Simulation summary

When Hf2Au4ZnIn (space group P4/mmm) is calculated with DFT-r2SCAN, the density is 15.05 g/cm³, the cohesive energy is 4.24 eV/atom and the states at Fermi level is 0.27 per eV per atom.

When a (100) slab of B2TeO6 (space group P21/c, No. 14) is calculated with r²SCAN+D4, the surface energy is 1.1 J/m².

When LiSr2TcO6 (space group P21/c, No. 14) is calculated with DFT-r2SCAN, the r2SCAN gap without the coupling is 1.44 eV.

When hexagonal Li3P (space group P63/mmc) is calculated with diffusion Monte Carlo on cohesion (with LDA's fixed nodes), the cohesive energy by diffusion Monte Carlo is 2.86 eV per atom.

We ran r²SCAN+U+rVV10 on KCaCrCl6 (space group P-31c) and found that its magnetisation is 0.14 T.

We ran DFT-r2SCAN on c-BN (110) covered by Ti5Ge3 and found that its interface energy is 2.44 J/m².

We ran r²SCAN with spin–orbit coupling on holes in SrIr2P2 (space group P3221, No. 154) (remark: The undoped crystal's own electrons and holes change the coefficient by 10 μV/K or more up to 10¹⁸ per cm³ at 300 K, up to 10²⁰ at 600 K and up to 10²⁰ at 900 K, and the second set's often at heavier doping and lower temperature too. Those values, of which some even have their sign reversed, hang on the gap, and on giving electrons and holes the same relaxation time. r2SCAN usually makes a gap too narrow. HSE06 gives these bands a gap of 0.51 eV) and found that its Seebeck coefficient at 300 K (doping 1e+18 per cm³) is 431 μV/K, its Seebeck coefficient at 300 K (doping 1e+19 per cm³) is 395 μV/K, its Seebeck coefficient at 300 K (doping 1e+20 per cm³) is 211 μV/K and its Seebeck coefficient at 300 K (doping 1e+21 per cm³) is 68 μV/K.

We ran r²SCAN+rVV10 on CaMn8S16 (space group P-3m1, No. 164) (at 600 kelvin) (remark: metallic, and in good metals electrons carry most of the heat; the lattice part leaves out scattering by electrons, so may be too high) and found that its lattice thermal conductivity is 3.4 W/(m K), its isotopically pure lattice thermal conductivity is 3.5 W/(m K), its lattice thermal conductivity in 100 nm grains is 2.9 W/(m K), its lattice thermal diffusivity is 1.6 mm²/s, its isochoric heat capacity is 2.09 MJ/(m³ K) and its heat capacity weighted anharmonic linewidth percent of frequency is 2.3.

We ran DFT-HSE06 on Ba2LaGaSe5 (space group Cmc21, No. 36) and found that its theoretical least direct gap is 1.76 eV and its theoretical band gap with spin-orbit coupling is 1.67 eV.

We ran DFT-r2SCAN on AlAs (110) covered by HfAl3 and found that its interface energy is 1.41 J/m².

We ran r²SCAN+rVV10 on a film of Ti2AlC (0001) (P63/mmc) on RbAlF4 (100) (P4/mbm) (remark: this method failed a lab check: work of separation) and found that its work of separation is 1.19 J/m².

When SrRu2P2 (space group I4/mmm, No. 139) is calculated with DFT-r2SCAN, the mean linear thermal expansion at 300 K is 9.5 ppm/K, the fully quasi harmonic thermal expansion at 300 K is 9.9 ppm/K, the electrons part of thermal expansion is 0.1 ppm/K, the mean Gruneisen parameter at 300 K is 1.16, the thermal pressure at 300 K is 2.3 MPa/K and the zero point swelling is 0.39 % of volume.

When SrYNO (space group P4/mmm, No. 123) (same cell size and shape as CaYNO) is calculated with DFT-r2SCAN, the theoretical band gap is 0.5 eV.

When LaMg3Sb3 (space group R-3, No. 148) (at 600 kelvin) is calculated with r²SCAN+rVV10, the lattice thermal conductivity within one 100 nm grain (a) is 1.1 W/(m K), the lattice thermal conductivity within one 100 nm grain (b) is 1.1 W/(m K) and the lattice thermal conductivity within one 100 nm grain (c) is 1.4 W/(m K).

When holes in BaSn2O2(OH)2 (space group P21/m, No. 11) is calculated with HSE06 with spin–orbit coupling, the Seebeck coefficient at 300 K (doping 1e+18 per cm³) is 598 μV/K, the Seebeck coefficient at 300 K (doping 1e+19 per cm³) is 400 μV/K, the Seebeck coefficient at 300 K (doping 1e+20 per cm³) is 208 μV/K and the Seebeck coefficient at 300 K (doping 1e+21 per cm³) is 56 μV/K.

We ran DFT-r2SCAN on V5GaC2 (space group Amm2, No. 38) and found that its density is 6.13 g/cm³, its energy above competing phases is 85 meV/atom, its cohesive energy is 5.60 eV/atom and its states at Fermi level is 0.61 per eV per atom.